Calculated properties

Calculations on amorphous La2O3-Al2O3 (molar ratio 85:15) with r²SCAN+rVV10 (remark: a learned potential made the glass; this method failed its lab check; its conductivities tend to be low) yield an Allen–Feldman κ at 600 K of 0.776 W/m·K. Calculations on amorphous Al77Ti14Hf9 oxide with r²SCAN+rVV10 (remark: a learned potential made the glass; this method failed its lab check; its conductivities tend to be low) yield an Allen–Feldman κ at 600 K of 1.61 W/m·K. Calculations on amorphous Al0.62Hf0.38O1.25N0.29 with r²SCAN+rVV10 (remark: a learned potential made the glass; this method failed its lab check; its conductivities tend to be low) yield an Allen–Feldman κ at 100 K of 0.364 W/m·K, an Allen–Feldman κ at 150 K of 0.551 W/m·K, an Allen–Feldman κ at 200 K of 0.703 W/m·K, an Allen–Feldman κ at 250 K of 0.818 W/m·K, an Allen–Feldman κ at 400 K of 1.02 W/m·K and an Allen–Feldman κ at 500 K of 1.08 W/m·K.